compound	space group	method	result
Rb2Na2CmO4	C2/m	DFT (r2SCAN)	electrons per atom (filled shells, O 2p) 5.1; band centre from the valence band top (filled shells, O 2p) -1.98 eV
HfF4	C2/c	DFT (r2SCAN)	electrons per atom (filled shells, Hf 5d) 1.4; band centre from the valence band top (filled shells, Hf 5d) -3.46 eV; electrons per atom (filled shells, F 2p) 5.6; band centre from the valence band top (filled shells, F 2p) -1.99 eV
La3Pd7Sb4	C2/m	DFT (r2SCAN)	electrons per atom (filled shells, La 5d) 2.1; band centre from the Fermi level (filled shells, La 5d) -2.57 eV; electrons per atom (filled shells, La 4f) 0.2; band centre from the Fermi level (filled shells, La 4f) -1.92 eV; electrons per atom (filled shells, Pd 4d) 9.3; band centre from the Fermi level (filled shells, Pd 4d) -2.91 eV
C14H26CoO6	P-1	r2SCAN+rVV10	electrons per atom (filled shells, O 2p) 4.7; band centre from the valence band top (filled shells, O 2p) -5.27 eV